CuMnF4 (C2/m)
functional: GGA-PBE
max. atomic moment: 3.78 Bohr magnetons
saturation magnetisation μ_0M_s: 0.61 T
absolute value of the spin polarization at EF: 100 %
ferromagnetic stabilization energy relative to the lowest competing magnetic order: 24 meV per magnetic atom

LiRuZnIn (F-43m)
functional: a learned potential, on a structure that the potential relaxed and DFT didn't
equilibrium volume V0 from ML force field relaxation only (no DFT relaxation): 15.09 Å³ per atom
MLIP formation energy (MLIP-relaxed structure, no DFT relaxation): -0.142 eV/atom
machine-learned force field energy above the hull of competing phases (MLFF-optimised geometry, not optimised by DFT): 77 meV per atom

Sr4Ga3Al3O13 (P-43n)
functional: r²SCAN
remark: without LO-TO splitting
top zone-centre optical mode: 879 cm⁻¹

BiAsSe2Te, 2D form, two layers, parallel, Te over Se
functional: LDA
binding energy per unit area between the two layers: 0.125 J/m²

InS, 2D form, two layers, turned 180°, S over S
functional: PBE+D3(BJ)
lattice constant a: 3.872 Å
average nearest-neighbor distance: 2.537 Å
thickness between the outermost atoms: 14.00 Å
centre-to-centre interlayer spacing: 8.803 Å

VMoN2 (Imm2, No. 44)
functional: r²SCAN
density of states within about 0.2 eV of the Fermi energy: 0.477 states/eV per atom
average Fermi velocity: 4.040 10⁵ m/s
G_Hill: 239.0 GPa
Hill Young's modulus EH: 588.5 GPa
VRH Poisson's ratio: 0.231
vL (polycrystal): 9.357 km/s

orthorhombic PdSi
functional: GGA-PBEsol
remark: without LO-TO splitting
top zone-centre optical mode: 387 cm⁻¹

La2MgAl3 (R-3m)
functional: r²SCAN
total magnetic moment per atom: 0.00 μB/atom

ZrPS (P4/nmm, No. 129)
functional: r²SCAN
total magnetic moment per atom: 0.00 μB/atom

ScGe2SbTe5 (P3m1, No. 156), +0.5% uniaxial strain along [11-20]
functional: PBE+D2
mh* (harmonic average over directions): 0.115 m₀

LiEuF3 (P63/m, No. 176), transition: Curie
functional: r2SCAN fit to orders, Monte Carlo
Curie point from a fit to magnetic orderings: 18 K

SrRu2P2 (I4/mmm, No. 139)
functional: GGA-PBEsol
remark: without LO-TO splitting
top zone-centre optical mode: 384 cm⁻¹

AsOBr (C2, No. 5)
functional: HSE06
calculated E_gap: 3.67 eV

BP (P63/mmc, No. 194), 2D form, 2 layers
functional: LDA
cleavage energy Ecl: 0.18 J/m²

Sc2ReC2 (C2/m, No. 12)
functional: r2SCAN+rVV10
plasma frequency along the direction where it is highest: 2.69 eV
plasma frequency anisotropy ωp,max/ωp,mid: 1.1

Mn3IrC (Pm-3m, No. 221), double counting: fixed, kelvin: 600
functional: PBEsol+DMFT at 600 K with a fixed double counting, paramagnetic
calculated paramagnetic-phase band gap from dynamical mean-field theory: 0.0 eV
largest PM-state long-lived site magnetic moment along one axis calculated with DMFT: 2.6 Bohr magnetons
largest equal-time local moment ⟨m_z²⟩^(1/2) from dynamical mean-field theory (DMFT): 3.01 Bohr magnetons